Calculated properties

Al5 Cu1 Ni4 (P4/mmm)
functional: LDA
unit cell volume: 116.3 Å³
number of formula units Z: 1

Mo1 Nb2 Ni1 (P4/mmm)
functional: AM05
unit-cell volume: 61.11 Å³
number of formula units Z: 1

Al1 Ge1 Mn6 (C2/m)
functional: r2SCAN
volume of the conventional unit cell: 225.3 Å³
number of formula units Z: 2
volume per atom: 14.08 Å³

Sc2 Se4 Sn1 (C2/m)
functional: PET-OMat-S (machine-learned potential)
volume of the conventional unit cell (Z = 2): 377.5 Å³

F1 I1 K1 (I4/mmm)
functional: r2SCAN+rVV10
unit cell volume: 323.2 Å³
number of atoms in the cell: 12
volume per atom: 26.93 Å³

S1 Se1 Sn1 (C2/m)
functional: PBE+D3(BJ)
cell volume V: 290.4 Å³
number of formula units Z: 4
volume per atom: 24.20 Å³

2H-WSe2 (P63/mmc)
functional: LDA
unit cell volume (6 atoms): 116.8 Å³

Zr3Mo3C4 (C2)
functional: r2SCAN+D3(BJ)-ATM
conventional cell volume: 265.2 Å³
number of formula units Z: 2
volume per atom: 13.26 Å³

B2 Cr3 V1 (Fmm2)
functional: HISS
cell volume V (Z = 4): 221.8 Å³

In2Ga5N7 (I-4m2)
functional: SevenNet-0+D3(BJ) (machine-learned potential)
unit cell volume (28 atoms): 353.2 Å³

HfZrS4 (Imma)
functional: PET-MAD-S 1.6 (machine-learned potential)
cell volume V: 565.1 Å³
number of atoms in the cell: 24

Zr2SnS6 (P-3m1)
functional: HSE06+D3
conventional cell volume (Z = 1): 209.4 Å³